Calculated properties

Compound	Space group	Method	Result
CoCuInSb	Pmn2$_1$	HSE06	unit cell volume (Z = 2) 132.5 Å³
PbAgBi	P6$_3$mc	r²SCAN	volume of the conventional unit cell (6 atoms) 170.2 Å³
Ba$_2$Zn$_2$Sb$_3$	C2/m	r²SCAN+rVV10	volume of the unit cell 875.8 Å³; number of formula units Z 4
Na4WO5	C2/c	r²SCAN	volume of the unit cell (Z = 4) 562.8 Å³; volume per atom 14.07 Å³